Calculated properties

Compound & Space group & System & Functional & Remark & Result \\
\hline
beta-Si$_{3}$N$_{4}$ & - & phosphorus incorporated on the silicon sublattice adjacent to a missing silicon atom & PBE0 & the host may rearrange around P_Si–v_Si(+1); the host may rearrange around P_Si–v_Si(0); P_Si–v_Si can rearrange into a lower defect & charge-state transition level (+1/0) referenced to the VBM 0.61 eV \\
Ag2NpO2(PO4)2 & C2/m & - & HSE06 & - & maximum absolute site-projected moment within Np spheres 0.80 Bohr magnetons; maximum absolute site-projected moment within Ag spheres 0.54 Bohr magnetons; maximum absolute site-projected moment within O spheres 0.18 Bohr magnetons \\